{"formula": "CsGaS2-mC16", "sg": "C2/c, no. 15", "xc": "DFT (r2SCAN)", "crystallographic density Dx [g cm⁻³]": 3.51, "ΔE vs. competing phases [meV per atom]": 12, "cohesive energy per atom [eV per atom]": 3.61}
{"formula": "C9H13N4NdO9", "sg": "P-1", "xc": "r2SCAN+rVV10 shifted to the HSE06 gap", "n(589 nm) at 35° from the a axis": 1.58, "index of refraction at 589 nm for light polarized 30° from the c-axis": 1.91, "n(589 nm) at 55° from the a axis": 1.98}
{"formula": "Ca2NF (calcium nitride fluoride)", "sg": "Fd-3m, no. 227", "case": "electrons in the conduction band", "xc": "HSE06+SOC", "S (600 K, doping 1e+18 cm⁻³) [μV/K]": -481, "S (600 K, doping 1e+19 cm⁻³) [μV/K]": -286, "S (600 K, doping 1e+20 cm⁻³) [μV/K]": -116}
{"formula": "Ca2TaWO6", "sg": "P21/c", "xc": "r2SCAN+U shifted to the HSE06 gap", "index of refraction at 589 nm for light polarized perpendicular to the ab-plane": 2.64, "na(589 nm)": 2.78, "refractive index for 589 nm light polarised parallel to the b-axis": 2.82}
{"formula": "CdInPS", "sg": "R3m", "case": "Cd vacancy", "xc": "r2SCAN+rVV10 with HSE06 band edges", "ZPL energy for electron capture by the -1 charge state [eV]": 0.60, "Franck–Condon shift for electron capture at charge -1 [eV]": 0.61, "mean phonon energy Eph for capture of an electron by the -1 charge state [meV]": 18, "lower bound on the HR factor for electron capture at charge -1": 35.0, "classical CC-diagram barrier to nonradiative electron trapping by a defect of charge -1 [eV]": 0.00}
{"formula": "Cl6Ge2Pb", "sg": "C2/m, no. 12", "xc": "DFT (r2SCAN)", "ε∞ (isotropic average)": 3.094, "direction-averaged n(0)": 1.759}
{"formula": "Au2TiZn", "sg": "Fm-3m, no. 225", "xc": "DFT (r2SCAN)", "free-carrier plasma energy without interband screening [eV]": 4.95, "first (lowest) plasmon energy [eV]": 11.83, "solar absorptance αs (opaque) [%]": 46, "VLT (10 nm film) [%]": 36, "mean imaginary dielectric constant ε₂ due to interband transitions at wavelengths of 800 to 2500 nm": 29}
{"formula": "O6PbRuTe", "sg": "P312, no. 149", "case": "(0001)-plane biaxial strain: +2%", "xc": "HISS", "largest atomic spin magnetic moment [Bohr magnetons]": 1.398, "energy difference ΔE with respect to the unstrained lattice [meV per atom]": 11.04, "mean in-plane stress σ∥ (positive = tensile) [GPa]": 6.238}
{"formula": "AlCoNiCu", "sg": "Pmmm", "xc": "hybrid DFT (HSE06)", "calculated band-gap energy [eV]": 0.0}
{"formula": "HfVCu2Ge4", "sg": "P4mm", "xc": "DFT (r2SCAN)", "unscreened plasma frequency [eV]": 2.76, "Fermi velocity vF (rms) [×10⁵ m/s]": 4.64, "electrical resistivity times electron MFP [×10⁻¹⁶ Ω m²]": 32.4, "ωp,min [eV]": 1.82, "Drude plasma energy (maximum over directions) [eV]": 3.12, "resistivity scaling figure of merit ρλ for the best axis [×10⁻¹⁶ Ω m²]": 26.1}
{"formula": "Pd4Cu4Au3", "sg": "Immm", "xc": "DFT (r2SCAN)", "mean imaginary dielectric constant ε₂ due to interband transitions at wavelengths of 800 to 2500 nm": 26}
{"formula": "BaBr9Cs3Mg2", "sg": "P-3m1, no. 164", "xc": "r2SCAN+rVV10", "me* [m_0]": 0.36}
{"formula": "HfSe6SnZr", "sg": "P312, no. 149", "case": "(0001)-plane biaxial strain: -1.5%", "xc": "HSE06+D3(BJ)", "V/N [Å³ per atom]": 24}
{"formula": "AlCr3Ta2", "sg": "R-3m, no. 166", "xc": "DFT (r2SCAN)", "absorption cross section per unit volume of a small sphere in water from 400 to 700 nm [μm²/μm³]": 11, "absorption cross section per unit volume of a small sphere in water from 700 to 1350 nm [μm²/μm³]": 3.6}
{"formula": "F9Ni2Rb3Zn", "sg": "P-3m1, no. 164", "xc": "hybrid DFT (HSE06)", "calculated band-gap energy [eV]": 6.3}
{"formula": "Dy2ErIn3Te6", "sg": "C2/m, no. 12", "xc": "r2SCAN+rVV10", "density of states at the Fermi energy including spin-orbit interaction [per eV per atom]": 0.017}